Calculations on α-MoSi2 [I4/mmm] with r2SCAN-L yield a ΔEf of -0.35 eV atom⁻¹. When MoSi2 (I4/mmm) is measured, the formation enthalpy is -130 kJ/mol.
With r2SCAN+rVV10, we obtain for TlCsHI₃ [Cmcm] a ΔEf of -0.78 eV atom⁻¹.
With r²SCAN, we obtain for Al5Nb3O12 [P63/m] a ΔEf of -2.96 eV atom⁻¹.
Calculations on FeAsSe [Pmn2₁] with r²SCAN yield a ΔEf of -0.23 eV atom⁻¹.
With r²SCAN, we obtain for ZnPt₂Pd [P4/mmm] a ΔEf of -0.35 eV atom⁻¹.
Calculations on Zn₃Au₂Cu₆ [P1̄] with r²SCAN yield a ΔEf of -0.02 eV atom⁻¹.
With r²SCAN, we obtain for In₃Sr₂Ba [P4/mmm] a ΔEf of -0.53 eV atom⁻¹.
Calculations on CuNiIr [P3m1] with LDA (remark: doubtful: it includes the strain energy of another functional's geometry) yield a ΔEf of 0.12 eV atom⁻¹.